Simulation summary

Q: What does r2SCAN give for MoRu4Co (space group R3) ((0001) plane strained biaxially by +1.6%)?
A: The strain normal to the (0001) plane is -1.124 %.